Simulation summary

According to r2SCAN with HSE06 band edges, the Cu vacancy in luzonite (Cu₃AsS₄) (Wyckoff position 2a at (0, 0, 0), chemical potentials most favourable to the defect) has a formation energy with Fermi level in mid gap of 0.18 eV.
At the r2SCAN+rVV10 with HSE06 band edges level, F on Te's site in Cu2CdSnTe2S2 [Fmm2] (in the growth that favours it most) shows a formation energy with Fermi level in mid gap of 0.92 eV.
At the r2SCAN+rVV10 with HSE06 band edges level, a F-for-O substitution in monoclinic Li₂HPO₃·H₂O [P2₁/c] (position 4e, fractional coordinates 0.26, 0.14, 0.25, with the crystal's decomposition phases as atomic reservoirs) shows a formation energy with Fermi level in mid gap of 0.97 eV.
According to r2SCAN+rVV10 with HSE06 band edges, antisite P on the S sublattice in rhombohedral In₄HgP₄S [R3m] (in the growth limit that most favours this defect) has a formation energy with Fermi level in mid gap of 0.54 eV.
At the r2SCAN+rVV10 with HSE06 band edges level, a Tm-for-Cd substitution in tetragonal Cd₂GeSiAs₄ [I4̄] (Wyckoff position 2c at (0, 0.5, 0.25), growth conditions giving the defect its lowest formation energy) shows a formation energy with Fermi level in mid gap of 1.86 eV.
According to r2SCAN with HSE06 band edges, a P-for-S substitution in monoclinic CuNdS₂ [P2₁/c] (Wyckoff site 4e at 0.41, 0.12, 0.72, growth conditions giving the lowest defect formation energy) has a formation energy with Fermi level in mid gap of 1.05 eV.
At the r2SCAN with HSE06 band edges level, a Mg-for-In substitution in hexagonal In₃PO₄ [P6₃] (in the growth limit that most favours this defect) shows a formation energy with Fermi level in mid gap of 1.92 eV.
At the r2SCAN with HSE06 band edges level, an Al-for-Mg substitution in cubic ordered Mg₀.₂₅Cd₀.₇₅O [P4̄3m] (in the growth limit that most favours this defect) (remark: Its formation energy is below zero at every Fermi level, so either the crystal takes up this defect in bulk, or a competing phase that would limit it isn't listed) shows a formation energy with Fermi level in mid gap of -1.77 eV.
At the r2SCAN with HSE06 band edges level, a Fe-for-Zn substitution in stannite-type GaZn₂CuSe₄ (in the growth limit that most favours this defect) (remark: further charges may be stable) shows a formation energy with Fermi level in mid gap of 0.23 eV.